Calculations on Y2FeGa8 (space group P4/mmm) with r²SCAN yield a zz component of the Y electric-field-gradient tensor in its principal axis system of -0.28 ×10²¹ V/m², a η_Q(Y) of 0.00, a zz component of the Fe electric-field-gradient tensor in its principal axis system of 0.97 ×10²¹ V/m² and a η_Q(Fe) of 0.00. With r²SCAN, we obtain for ZnAl2GeN4 (space group I-42m) (at 600 K) a phonon frequency at 50% of cumulative κ_lat (grain size 100 nm) of 134 cm-1 and a phonon frequency at 90% of cumulative κ_lat (grain size 100 nm) of 335 cm-1. Calculations on Sr2EuSbBr3 (space group P4/mmm) with r2SCAN+rVV10 shifted to the HSE06 gap yield a refractive index for 589 nm light polarised normal to the c axis of 2.26 and a refractive index along the c axis at 589 nm of 2.41. With r2SCAN+rVV10 shifted to the HSE06 gap, we obtain for ZrP2O6F2 (space group P-3m1) a refractive index for 589 nm light polarised normal to the c axis of 1.67 and a refractive index along the c axis at 589 nm of 1.59. With rMS-RPBEl, we obtain for InGa2PSb2 (space group P3m1) (at 4 GPa) a mean atomic volume of 26.5 Å³/atom. With r2SCAN+U, we obtain for PtCrO4 (space group I41md) a mean atomic volume of 10.2 Å³/atom. With r²SCAN, we obtain for LaCuAgIn (space group F-43m) an interband ε_2 at 0.5 eV of 41, an interband ε_2 at 0.75 eV of 32, an interband ε_2 at 1 eV of 29, an interband ε_2 at 1.25 eV of 37, an interband ε_2 at 1.5 eV of 34 and an interband ε_2 at 2 eV of 14. Calculations on ZnMnSn (space group P4/nmm) (on the lattice of MgMnSn) with HSE yield a frequency of the lowest Γ-point optical mode (negative values denote imaginary frequencies) of 56.88 cm-1. Calculations on cubic C(100) on Ba2ZnO3(001) with r2SCAN+rVV10 yield a minimum atom–atom distance between film and substrate of 1.27 Å. With MACE-MPA-0 (machine-learned potential), we obtain for Pd2Si3Ge (space group Pn-3m) (remark: without LO-TO splitting) a highest-frequency Γ mode without LO–TO splitting of 245 cm-1. With LDA (VWN), we obtain for SmTi2AlN (space group P4/mmm) a total magnetic moment per atom of 1.20 μB/atom. With r²SCAN, we obtain for SrY5 (space group Amm2) a local magnetic moment on Sr of 0.19 μ_B.